DFT results

- Zr8C4N (space group R-3m): r²SCAN unit cell volume (hexagonal axes, Z = 3) 617.3 Å³